First-principles data

At the DFT-r2SCAN level, TiTaGe (P-62m) shows a states at Fermi level with spin-orbit coupling of 0.58 per eV per atom.
According to r2SCAN+rVV10, C16H17NO4 (P21, no. 4) has a volume of 8.8 Å³ per atom.
According to r2SCAN+rVV10, a random solid solution of Mg0.067Ge0.933Te (R3m, no. 160) has a mixing energy of 8.0 meV/atom, an interaction parameter of 0.258 eV per shared site, a density of 6.04 g/cm³ and a volume above Vegard's law of 0.0 %.
At the DFT-r2SCAN level, KSb(NO3)F3 (Pbca, no. 61) shows a formation energy of -1.71 eV per atom.
At the DFT-r2SCAN level, the (100) surface of Ca3Ag2F8 (P2/m) (20.0 Å film) shows a surface electron affinity of 3.38 eV.
At the DFT-r2SCAN level, ZnNbF6 (C2/m, no. 12) shows an electron density of states mass of 15 m_e, an effective density of conduction states at 300 K of 1.5e+21 per cm³, a distance to the next conduction band of its spin of 0.00 eV, a distance to the conduction bottom of the other spin of 0.47 eV, a hole mass of 19 m_e and a hole density of states mass of 11 m_e.
At the HSE06 + SOC level, electrons in tetragonal K2SnCl6 (P4/mnc) shows a Seebeck coefficient at 600 K (doping 1e+18 per cm³) of -513 μV/K, a Seebeck coefficient at 600 K (doping 1e+19 per cm³) of -317 μV/K and a Seebeck coefficient at 600 K (doping 1e+20 per cm³) of -140 μV/K.
According to DFT-r2SCAN, ThMgPd2Ge2 (P-3m1, no. 164) has an interband ε2 (0.5 eV) of 53, an interband ε2 (0.75 eV) of 29, an interband ε2 (1 eV) of 18, an interband ε2 (1.25 eV) of 13, an interband ε2 (1.5 eV) of 11 and an interband ε2 (2 eV) of 12.
At the r2SCAN+U level, Cu2In2O5 (P2/c) shows an electrons per atom (filled shells, O 2p) of 5.0 and a band centre from the valence band top (filled shells, O 2p) of -2.99 eV.
At the r2SCAN shifted to the HSE06 gap level, KTl(SeH)2 (I4/m, no. 87) shows a calculated onset above band gap of 0.38 eV, an onset of direct absorption at 10 per μm of 3.35 eV, a direct absorption at 589 nm of 0.00 per μm and an efficiency of an ideal solar cell 0.5 μm thick by direct absorption of 6.9 %.
According to DFT-PBEsol, AlAsO4 (aluminum arsenate) (Cmmm, no. 65) has a lowest optical phonon at the zone centre (negative if imaginary) of 167.7 cm⁻¹, a mean electronic relative permittivity of 4.105 and a long-wavelength refractive index (mean over directions) of 2.026. In experiments on AlAsO4 (trigonal, P3121), the refractive index is 1.596 (at 589.6 nm).
At the r2SCAN + SOC level, B2 IrGa (remark: The undoped crystal's own electrons and holes change the coefficient by 10 μV/K or more up to 10²¹ per cm³ at 300 K, up to 10²¹ at 600 K and up to 10²¹ at 900 K, and the second set's often at heavier doping and lower temperature too. Those values, of which some even have their sign reversed, hang on the overlap, and on giving electrons and holes the same relaxation time) shows a undoped carriers of each sign (300 K) of 2.1e+21 per cm³, a undoped carriers of each sign (600 K) of 2.2e+21 per cm³ and a undoped carriers of each sign (900 K) of 2.4e+21 per cm³.
According to DFT-r2SCAN, Rb2Zn3O4 (C2/c) has a mean on site force constant (Rb) of 55 N/m, a mean on site force constant (Zn) of 170 N/m and a mean on site force constant (O) of 154 N/m.
At the r2SCAN+rVV10 level, W(110) (Im-3m) covered by YGa2(11-20) (P6/mmm) shows a work of separation of 3.56 J/m², a shortest distance across of 2.54 Å and a contact potential of -0.684 eV.
According to DFT-HSE06, CsRb3Zn2F9 (P-3m1, no. 164) has a calculated gap of one spin of 7.03 eV.
According to DFT-r2SCAN, Mg3Nb6O11(01-11) surface (P-3m1, no. 164) (outermost layer half a layer of Mg, subsurface Nb4O5, from the bulk band edges) has a surface electron affinity of 3.14 eV.
According to DFT-r2SCAN, Mg2PdAu4 (I4/mmm, no. 139) has a states at Fermi level with spin-orbit coupling of 0.27 per eV per atom.
According to r2SCAN+rVV10 with HSE06 band edges, a substitutional yttrium impurity at the thorium site (Y_Th) in BaThBr6 (Pmma, no. 51) (remark: further charges may be stable) has a transition level above valence band (0/-1) of 0.99 eV and a transition level below conduction band (0/-1) of 3.01 eV.
According to DD-RSH-CAM, praseodymium at the silver position in tetragonal SnZnCuAgSe4 (I-4) (remark: further charges may be stable; 4f levels left out) has a transition level above valence band (+2/0) of 0.78 eV and a transition level below conduction band (+2/0) of 0.28 eV.
According to r2SCAN+rVV10, AgCdScCl6 (P-31c, no. 163) has an electron mass (in the ab plane) of 3.3 m_e and an electron mass (along c) of 7.2 m_e.
According to DFT-r2SCAN, CuInSn (C2/m, no. 12) has a field gradient Vzz (Cu) of 2.22 ×10²¹ V/m², a field gradient's asymmetry (Cu) of 0.91, a quadrupole coupling size (Cu) of 11.8 MHz, a highest NQR line (Cu) of 6.68 MHz, a field gradient Vzz (In) of -8.93 ×10²¹ V/m² and a field gradient's asymmetry (In) of 0.02.
At the DFT-r2SCAN level, Ba3ZnB5O10(PO4) (Pmn21) (at 600 K) shows a median free path (heat carriers) of 4.0 nm, a median speed (heat carriers) of 2.3 km/s and a median lifetime (heat carriers) of 1.9 ps.
According to DFT-r2SCAN, CaGeO2(OH)2 (Cc, no. 9) has a quadrupole coupling size (Ge) of 39.0 MHz and a highest NQR line (Ge) of 6.21 MHz.
According to PET-OMat-S (machine-learned potential), Ir substituting for P in Ag3PSe4 (Pmn21) (1 in 4) has a substitution energy of 1.30 eV.